Simulation summary

Cu6WSiS8 [P63mc], at 600 K by r2SCAN -> median phonon MFP for thermal transport 61 nm, median group velocity of heat-carrying phonons 2.2 km/s, median relaxation time of heat-carrying phonons 25 ps
AlPTe4 [P-42c], at 300 K by r2SCAN+rVV10 -> median phonon MFP for thermal transport 15 nm, median group velocity of heat-carrying phonons 1.4 km/s, median relaxation time of heat-carrying phonons 10 ps
layered perovskite K2ZnF4, for T = 300 K by r2SCAN -> median phonon MFP for thermal transport 8.6 nm, median group velocity of heat-carrying phonons 2.5 km/s, median relaxation time of heat-carrying phonons 2.6 ps
CuMgO2 [I4_1/amd], for T = 300 K by r2SCAN -> median phonon MFP for thermal transport 130 nm, median group velocity of heat-carrying phonons 4.0 km/s, median relaxation time of heat-carrying phonons 25 ps
KIn(TeO3)2 [Pnma], for T = 300 K by r2SCAN -> median phonon MFP for thermal transport 17 nm, median group velocity of heat-carrying phonons 2.1 km/s, median relaxation time of heat-carrying phonons 8.3 ps
LuCuS2 [P3m1], for T = 600 K by r2SCAN -> median phonon MFP for thermal transport 34 nm, median group velocity of heat-carrying phonons 2.2 km/s, median relaxation time of heat-carrying phonons 14 ps
BiCu2O2(AsO4) [Pnma], for T = 600 K by r2SCAN -> median phonon MFP for thermal transport 4.5 nm, median group velocity of heat-carrying phonons 1.9 km/s, median relaxation time of heat-carrying phonons 2.7 ps
NiSO4 [Pmn21], at 300 K by r2SCAN+U -> median phonon MFP for thermal transport 28 nm, median group velocity of heat-carrying phonons 3.4 km/s, median relaxation time of heat-carrying phonons 7.6 ps
CuNiF4 [P21/c], at 300 K by r2SCAN+U -> median phonon MFP for thermal transport 16 nm, median group velocity of heat-carrying phonons 2.7 km/s, median relaxation time of heat-carrying phonons 5.4 ps
Sc4OsCl4 [C2/c], for T = 600 K by r2SCAN -> median phonon MFP for thermal transport 11 nm, median group velocity of heat-carrying phonons 2.6 km/s, median relaxation time of heat-carrying phonons 3.7 ps
clinopyroxene ZnSiO3, for T = 300 K by r2SCAN -> median phonon MFP for thermal transport 5.6 nm, median group velocity of heat-carrying phonons 3.0 km/s, median relaxation time of heat-carrying phonons 2.1 ps
ZnMo2O4 [Fd-3m], for T = 300 K by r2SCAN+U -> median phonon MFP for thermal transport 130 nm, median group velocity of heat-carrying phonons 3.0 km/s, median relaxation time of heat-carrying phonons 36 ps